According to GGA-PBEsol, Zr36CrGe17N18 (space group Amm2, orthorhombic) (remark: the magnetic order is undecided) has a magnetic moment of 0.00 μB/atom.
According to HSE06+D3(BJ), Ti2GeAsTe2 (space group P-4m2, tetragonal) has a DOS within ~0.4 eV of EF of 0.307 states/eV per atom.
According to r2SCAN+D3(BJ)-ATM, orthopyroxene magnesium metagermanate ((001) in-plane biaxial strain of -1.5%) has an orientationally averaged effective hole mass (harmonic average) of 6.378 m₀, a ΔE vs. the undeformed cell of 3.678 meV atom⁻¹ and a half-trace of the in-plane stress tensor (compression negative) of -3.550 GPa.
According to r²SCAN, ScGa2Sn (space group P4/mmm) has a Fermi-level density of states g(EF) in the presence of SOC of 0.46 per eV per atom.
According to r2SCAN+rVV10, C7H6Cl4N2O2 (space group Cc) has an elastic stiffness constant C44 of 2.5 GPa, an elastic stiffness constant C55 of 3.3 GPa, an elastic stiffness constant C66 of 7.9 GPa, an elastic stiffness constant C15 of 1.6 GPa, an elastic stiffness constant C25 of 0.9 GPa and an elastic stiffness constant C35 of 1.4 GPa.
At the r²SCAN level, LaRhZn3 (space group P21/m) shows a bare plasma frequency ωpl of 3.86 eV, a root-mean-square Fermi velocity of 4.73 ×10⁵ m/s, a bulk resistivity × electron mean free path of 16.6 ×10⁻¹⁶ Ω m², a min. plasma freq. of 3.05 eV, a maximum Drude plasma frequency of 4.86 eV and a ρλ product along the best axis of 11.2 ×10⁻¹⁶ Ω m².
According to GGA-PBEsol, RbScO2 (space group P63/mmc) (at 4.5 GPa) has a lowest Γ-point phonon frequency excluding acoustic modes (imaginary reported as negative) of 76.62 1/cm.
At the r²SCAN level, FeCo10Ni (space group Pmm2, orthorhombic) shows a magnetic moment of 1.71 μB/atom.
According to r²SCAN, W2CoNiSi2 (space group R-3m, rhombohedral) has a DOS within ~0.2 eV of EF of 0.686 states/eV per atom.
According to r2SCAN+rVV10, C4H18Cl6Hg3N2O2S2 (space group P-1, triclinic) has a magnitude of the O quadrupole coupling constant of 8.42 MHz, a highest-frequency O NQR line of 2.30 MHz, a sulfur electric field gradient (Vzz) of -12.0 ×10²¹ V/m², an EFG asymmetry parameter η at the S site of 0.96, a magnitude of the S quadrupole coupling constant of 20.2 MHz and a highest-frequency S NQR line of 11.6 MHz.
According to r²SCAN, the Cu 2p photoelectron line of Cu3Ta7O19 (space group P6_3/m, hexagonal) (reference: copper, in space group 225) has an EB measured from E_VBM of 932.08 eV, a core-level ΔEb of -0.62 eV, a core-level shift in the initial-state approximation of -2.04 eV and a screening contribution to the core-level shift of 1.42 eV.
At the r²SCAN level, ScNbGe (space group P4/nmm, tetragonal) shows an elastic stiffness constant C11 of 151 GPa, an elastic stiffness constant C12 of 141 GPa, an elastic stiffness constant C13 of 65.2 GPa, an elastic stiffness constant C33 of 235 GPa, an elastic stiffness constant C44 of 65.9 GPa and an elastic stiffness constant C66 of 113 GPa.
At the r²SCAN level, Zr2NiSiP (space group P6_3/mmc, hexagonal) shows a cell volume per atom of 16.6 A^3/atom.
According to r2SCAN with HSE06 band edges, molybdenum/cadmium selenide (000-1) (remark: this method failed a lab check: a barrier's change between two contacts on one III–V crystal; this method failed a lab check: a barrier's change between two nitrides or other such compounds on Si or Ge) has a barrier height ΦBn of 0.260 eV and a barrier height ΦBp of 1.15 eV.
According to r²SCAN, FeAlSi (space group P4mm, tetragonal) has a cell volume per atom of 13.6 A^3/atom.
According to r²SCAN, a W-on-Ti substitution in TiNbSi (space group P31m, trigonal) (1 out of 9) has an energy of substitution of 1.26 eV.